Computed values

PBE predicts that MgAu4 (I4/m) has a conventional cell volume of 178.5 Å³ and a number of formula units Z of 2. r²SCAN gives ThAs (Pm-3m) a conventional cell volume (2 atoms) of 48.96 Å³. r2SCAN+rVV10 predicts that PbSnTe₂ (No. 26) has a conventional cell volume of 264.2 Å³, a number of atoms in the cell of 8 and a volume per atom of 33.02 Å³. r²SCAN gives Mn₇Co (No. 229) a conventional cell volume (16 atoms) of 222.7 Å³ and a volume per atom of 13.92 Å³. vdW-DF2 predicts that CrCl₃ (No. 12) has a conventional cell volume (Z = 4) of 386.9 Å³. r²SCAN gives δ-MoN (No. 186) a conventional cell volume (Z = 8) of 160.6 Å³. HSE06 gives MoPtNi₂ (No. 139) a conventional cell volume (8 atoms) of 101.8 Å³. SCAN+rVV10 predicts that Tl₂AsF₅ (No. 107) has a conventional cell volume of 292.4 Å³, a number of formula units Z of 2 and a volume per atom of 18.28 Å³. HSE06 gives Mg2PI (Pna21) a conventional cell volume of 484.5 Å³ and a number of atoms in the cell of 16. PBEsol predicts that ZrGeO₄ (No. 88) has a conventional cell volume of 249.6 Å³, a number of formula units Z of 4 and a volume per atom of 10.40 Å³. SevenNet-l3i5 (machine-learned potential) gives TiMo₂B₆ (No. 166) a conventional cell volume (hexagonal axes) of 235.4 Å³ and a number of atoms in the cell of 27. LC-ωPBE gives Sn3HgS4 (P-43m) a conventional cell volume (8 atoms) of 249.9 Å³. r²SCAN gives Heusler Ru₂VGa a conventional cell volume (Z = 4) of 213.1 Å³. PBE gives 2H-BaMnO3 (P63/mmc) (remark: not the ground state) a conventional cell volume of 141.5 Å³ and a number of atoms in the cell of 10. PET-OMat-S (machine-learned potential) predicts that TiMoCSi (No. 160) has a conventional cell volume (hexagonal axes, 12 atoms) of 156.6 Å³. HSEsol predicts that defect chalcopyrite HgIn₂Te₄ has a conventional cell volume (14 atoms) of 482.0 Å³. r²SCAN gives Y₃PdCd₂ (No. 123) a conventional cell volume of 146.5 Å³, a number of formula units Z of 1 and a volume per atom of 24.42 Å³. PBEsol+D3(BJ) gives MgGaAlSe₂STe (No. 1) a conventional cell volume (7 atoms) of 174.4 Å³ and a volume per atom of 24.92 Å³. r2SCAN+D3(BJ) predicts that Sc₃AgGa₅ (No. 189) has a conventional cell volume of 157.1 Å³ and a number of atoms in the cell of 9. PBEsol gives Hf₃ScTa₄Ga₄ (No. 107) a conventional cell volume (Z = 2) of 439.9 Å³. r2SCAN+rVV10 gives CsNbTe3 (C2221) a conventional cell volume of 709.2 Å³, a number of formula units Z of 4 and a volume per atom of 35.46 Å³. BLYP gives BAl₂As₃ (No. 156) a conventional cell volume of 130.2 Å³, a number of formula units Z of 1 and a volume per atom of 21.70 Å³. PET-OMat-S (machine-learned potential) gives CaPdRhP2 (I-4m2) a conventional cell volume (Z = 2) of 163.8 Å³ and a volume per atom of 16.38 Å³. LDA gives SrPbAsI (No. 25) a conventional cell volume (Z = 1) of 170.9 Å³. WC gives YZr₃N₄ (No. 221) a conventional cell volume (8 atoms) of 98.20 Å³ and a volume per atom of 12.28 Å³. r2SCAN+rVV10 gives Na₅VWSe₈ (No. 5) a conventional cell volume of 1610 Å³, a number of atoms in the cell of 60 and a volume per atom of 26.83 Å³. LDA predicts that filled skutterudite CeFe4P12 (Im-3) has a conventional cell volume (34 atoms) of 452.3 Å³ and a volume per atom of 13.30 Å³. PBEsol predicts that AlGaO₃ (No. 148) has a conventional cell volume (hexagonal axes) of 274.2 Å³ and a number of atoms in the cell of 30. r²SCAN gives PtCuSi (No. 62) a conventional cell volume of 172.3 Å³ and a number of atoms in the cell of 12. r²SCAN gives TaInSi (No. 129) a conventional cell volume of 110.8 Å³ and a number of atoms in the cell of 6. r2SCAN+rVV10 predicts that KDySe₄ (No. 125) has a conventional cell volume of 315.6 Å³, a number of formula units Z of 2 and a volume per atom of 26.30 Å³. HSE06 predicts that Ba5In4Te4S7 (Imm2) has a conventional cell volume of 1290 Å³ and a number of atoms in the cell of 40.